DFT results

| Crystal | Space group | Functional | Result |
|---|---|---|---|
| cubic CsSnI3 | Pm-3m | PBEsol | cell volume V (Z = 1) 229.1 Å³; volume per atom 45.83 Å³ |
| Au<sub>2</sub>Pd | Fmmm | PBEsol | cell volume V (12 atoms) 193.3 Å³ |
| O<sub>5</sub>TaV | Cmcm | PBE | cell volume V 459.4 Å³; number of formula units Z 4; volume per atom 16.41 Å³ |
| NaPt<sub>8</sub> | P3m1 | r2SCAN | cell volume V 549.7 Å³; number of atoms in the cell 36 |
| In<sub>2</sub>O<sub>5</sub>Ta | P-1 | r2SCAN | cell volume V 859.5 Å³; number of atoms in the cell 64; volume per atom 13.43 Å³ |
| BrLi<sub>2</sub>N<sub>3</sub> | P4/mbm | optB88-vdW | cell volume V (Z = 2) 177.5 Å³; volume per atom 14.79 Å³ |
| SSe<sub>3</sub>Zr<sub>6</sub> | Amm2 | r2SCAN | cell volume V 433.8 Å³; number of atoms in the cell 20 |
| NiS | Fm-3m | LDA | cell volume V 97.42 Å³; number of formula units Z 4 |
| Na<sub>3</sub>NbO<sub>4</sub> | C2/m | r²SCAN+rVV10 | cell volume V (Z = 4) 451.2 Å³ |
| CoTiO3 | R-3 | PBEsol | cell volume V (hexagonal axes, Z = 6) 297.2 Å³ |
| Sc2Zr | R32 | r2SCAN | cell volume V (hexagonal axes, 18 atoms) 435.6 Å³ |
| Zn2GaIn3O8 | R-3m | MACE-MPA-0 (machine-learned potential) | cell volume V (hexagonal axes, 42 atoms) 530.0 Å³ |
| S<sub>3</sub>Se<sub>2</sub>Sn<sub>5</sub> | C2/m | r2SCAN | cell volume V 511.9 Å³; number of formula units Z 2 |
| HLiO | P4/nmm | r2SCAN | cell volume V 53.04 Å³; number of atoms in the cell 6; volume per atom 8.840 Å³ |
| Hg<sub>2</sub>Mn<sub>2</sub>S<sub>3</sub>Te | Pm | r2SCAN | cell volume V (8 atoms) 199.0 Å³ |
| GaMgPd<sub>6</sub> | P4/mmm | MACE-MPA-0 (machine-learned potential) | cell volume V (8 atoms) 124.7 Å³; volume per atom 15.59 Å³ |
| M-DyO<sub>4</sub>Ta | - | r2SCAN | cell volume V (Z = 4) 293.5 Å³ |
| AgPd<sub>2</sub>Zr | I4/mmm | AM05 | cell volume V 129.9 Å³; number of formula units Z 2 |
| CrV2O4 | I41/a | r²SCAN+U | cell volume V 298.5 Å³; number of formula units Z 4 |
| As<sub>2</sub>CoTa | Pnma | r²SCAN+rVV10 | cell volume V (16 atoms) 245.4 Å³ |
| Co<sub>2</sub>PdZr | P4/mmm | r2SCAN | cell volume V (Z = 1) 56.84 Å³ |
| Nd$_3$AlTi$_3$O$_{12}$ | P1 | r2SCAN | cell volume V 224.6 Å³; number of formula units Z 1; volume per atom 11.82 Å³ |
| ScSn2SbS6 | Pc | HSE06+D3 | cell volume V 888.8 Å³; number of atoms in the cell 40 |
| CsF<sub>6</sub>KSi | F-43m | BLYP | cell volume V (36 atoms) 698.4 Å³ |